Simulation summary

yttrium silver scandium oxide YAg2ScO4 (space group P-3m1, no. 164); r²SCAN; mean Ag Bader volume 22.0 Å³; mean Y Bader volume 12.0 Å³; mean Sc Bader volume 8.9 Å³; mean O Bader volume 14.1 Å³
iron germanide Fe2Ge3 (space group P-4c2, no. 116); MS2; magnetic moment per atom 0.00 Bohr magnetons per atom
silver nickel oxide Ag2NiO3 (space group P-3m1, no. 164); r2SCAN+U; λ at the reflectance dip 460 nm; reflectance at the dip 6 %
strontium titanium technetium oxide Sr3Ti2TcO9 (space group P-3m1, no. 164); r2SCAN+U; density ρ 5.48 g cm⁻³; formation energy ΔEcp relative to the most competing phases 5 meV atom⁻¹
In6N5P (space group P31m, no. 157); PBEsol (remark: without LO-TO splitting); highest Γ-point phonon frequency 557 cm-1
KScHBP2O9 (space group P-1, no. 2); r²SCAN; largest phonon frequency in the Brillouin zone 3697 cm-1; maximum longitudinal phonon frequency at the Gamma point 3697 cm-1; average phonon wavenumber 601 cm-1; Debye temperature ΘD based on the mean phonon frequency ⟨ω⟩ 1152 K; largest phonon band gap 2398 cm-1; vibrational zero-point energy 111.7 meV atom⁻¹
K3PmY2Se6 (space group C2/m); r2SCAN+rVV10; NN Y–Se separation 2.88 Å; NN Pm–Se separation 2.94 Å; NN K–Se separation 3.25 Å
CaGaF5 (space group C2/c); r²SCAN; E(VB) − E(VB−1) 0.00 eV
C10H16CdN2O4S4 (space group P-1); r2SCAN+rVV10; 2p orbital population per N atom (occupied states) 3.8; occupied N 2p band center relative to the valence band maximum -3.20 eV; 1s orbital population per H atom (occupied states) 0.7; occupied H 1s band center relative to the valence band maximum -5.11 eV; 4d orbital population per Cd atom (occupied states) 10; occupied Cd 4d band center relative to the valence band maximum -6.91 eV
Zn2Ti3O8 (space group C2/m); r²SCAN; formation energy per atom -2.77 eV atom⁻¹
FeNi2Al4 intermetallic (space group R-3m, no. 166); r²SCAN; log-log slope of magnetic moment versus volume 2.32; bulk modulus 137 GPa
calcium hafnium zirconium nitride Ca2HfZrN4 (space group P2/m, no. 10), free holes; HSE06 + SOC; (S²σ/τ)_max at T = 300 K 5.8 ×10¹⁰ W/(m K² s); (S²σ/τ)_max at T = 600 K 17 ×10¹⁰ W/(m K² s); (S²σ/τ)_max at T = 900 K 40 ×10¹⁰ W/(m K² s)